Computed values

TaNbP2 (Imm2) was studied in PET-MAD-S 1.6 (machine-learned potential), where its unit cell volume (8 atoms) equals 126.8 Å³.
Within r2SCAN, Ba$_3$Mn$_2$O$_3$S$_4$ (P6$_3$, no. 173) is found to have a unit cell volume (Z = 2) of 530.9 Å³.
Sc$_8$Ti$_9$SnB$_{36}$ (R$\bar{3}$m, no. 166) was studied in r2SCAN, where its unit cell volume (hexagonal axes, 162 atoms) equals 1507 Å³.
Within r2SCAN, LiTbCu$_2$P$_2$ (P$\bar{3}$m1, no. 164) is found to have a unit cell volume (Z = 1) of 90.00 Å³ and a volume per atom of 15.00 Å³.